Simulation summary

* CaLaY2Te4 in P2/m, -0.8% strain applied along the [001] axis: hybrid DFT (HSE06) computed band gap 0.00 eV
* Ni2InS3 in Pc: DFT (r2SCAN) computed band gap 0.00 eV
* BaMg2Bi2 in I4/mmm: hybrid DFT (HSE06) computed band gap 0.56 eV
* SmAg(C2O4)(SO4)·2H2O in P2_1/c: r2SCAN+rVV10 (remark: 4f levels left out) computed band gap 2.92 eV
* CdTe in Pbca, (010) surface plane, 9.2 Å thick film: WC computed band gap 1.70 eV [observed: bulk CdTe (zincblende, F-43m): band gap 1.56 eV (300 K)]
* BiSbTe2Br2 in Pm: r2SCAN+D4 computed band gap 1.15 eV
* Na2Li2Cu3Ge2C6 in P-3m1: DFT (PBEsol) computed band gap 0.00 eV
* Pd2TiGe in I4/mmm: hybrid DFT (HSE06) computed band gap 0.00 eV
* LaPt6Ge3Si in P-6m2: DFT (r2SCAN) computed band gap 0.00 eV
* TaAgGa2 in P4/mmm: hybrid DFT (HSE06) computed band gap 0.00 eV
* Cs4VPo4 in P42/nmc: r2SCAN+rVV10 computed band gap 0.38 eV
* Ca3Ga in P4_2/n: DFT (r2SCAN) computed band gap 0.00 eV